Calculated properties

Task: estimate the rVV10 result for CdLa2MnO6 (R-3).
Answer: unit cell volume (hexagonal axes) 400.5 Å³ and number of atoms in the cell 30